Calculated properties

[DFT-r2SCAN] rhombohedral Tl3ScF6 [R-3c, no. 167]: cell volume V (hexagonal axes, 60 atoms) = 1207 Å³, volume per atom = 20.11 Å³
[DFT-PBEsol] rhombohedral NaAsCO [R3m, no. 160]: cell volume V (hexagonal axes, 12 atoms) = 360.9 Å³
[DFT-HSE06] tetragonal Ba2MgS2Cl2 [I4/mmm, no. 139]: cell volume V (Z = 2) = 389.3 Å³
[PET-OMat-S (machine-learned potential)] rhombohedral ordered GeS0.2Se0.6Te0.2 [R3m, no. 160]: cell volume V (hexagonal axes) = 726.2 Å³, number of atoms in the cell = 30
[DFT-r2SCAN] triclinic Sc2TiO5 [P1, no. 1]: cell volume V (Z = 4) = 400.0 Å³
[DFT-HSE06] rhombohedral Li3SbTe3 [R3m, no. 160]: cell volume V (hexagonal axes) = 596.4 Å³, number of atoms in the cell = 21, volume per atom = 28.40 Å³
[r2SCAN-L] tetragonal V2SiSb3 [P-4m2, no. 115]: cell volume V = 112.1 Å³, number of formula units Z = 1, volume per atom = 18.68 Å³
[DFT-PBEsol] tetragonal Pb4SnSSe4 [I4/m, no. 87]: cell volume V = 547.6 Å³, number of atoms in the cell = 20
[DFT-r2SCAN] Hf2TiCu4Si4 [Immm]: cell volume V (22 atoms) = 313.1 Å³
[PET-MAD-S 1.6 (machine-learned potential)] orthorhombic vanadium pentoxide [Cmmm, no. 65]: cell volume V = 158.4 Å³, number of atoms in the cell = 14
[r2SCAN+rVV10] trigonal LaSiI [P-3m1, no. 164]: cell volume V = 182.8 Å³, number of formula units Z = 2
[DFT-r2SCAN] Zr2PdSi2 [C2/m]: cell volume V (10 atoms) = 169.9 Å³, volume per atom = 16.99 Å³
[optB86b-vdW] alpha-beryllium hydride: cell volume V (Z = 12) = 277.9 Å³, volume per atom = 7.720 Å³
[DFT-r2SCAN] Cs3Sr2Cl7 [I4/mmm]: cell volume V (Z = 2) = 914.4 Å³, volume per atom = 38.10 Å³
[HSE06+D3(BJ)] trigonal Zr2PtS6 [P-3m1, no. 164]: cell volume V = 179.1 Å³, number of atoms in the cell = 9
[DFT-HSE06] monoclinic KTlAg4Nb2S8 [Pm, no. 6]: cell volume V = 473.0 Å³, number of atoms in the cell = 16, volume per atom = 29.56 Å³
[PET-MAD-S 1.6 (machine-learned potential)] Cd3PAs [Cmme]: cell volume V = 495.0 Å³, number of formula units Z = 4
[r2SCAN0] orthorhombic YNiGe3 [Cmmm, no. 65]: cell volume V = 350.0 Å³, number of formula units Z = 4
[DFT-r2SCAN] monoclinic MnTa2Te4 [C2/m, no. 12]: cell volume V (Z = 2) = 347.9 Å³
[DFT (LDA)] orthorhombic RbKAuP [Ama2, no. 40]: cell volume V = 436.5 Å³, number of atoms in the cell = 16, volume per atom = 27.28 Å³
[DFT-r2SCAN] monoclinic MgSc4Al6O16 [C2/m, no. 12]: cell volume V = 603.7 Å³, number of atoms in the cell = 54, volume per atom = 11.18 Å³
[LDA+U] AgCd2GaTe4 [Pm]: cell volume V (8 atoms) = 250.6 Å³
[DFT-r2SCAN] monoclinic Ca4PS2Br [P2/m, no. 10]: cell volume V = 197.3 Å³, number of atoms in the cell = 8
[DFT-r2SCAN] MoInO4 [Cmmm]: cell volume V (Z = 2) = 145.0 Å³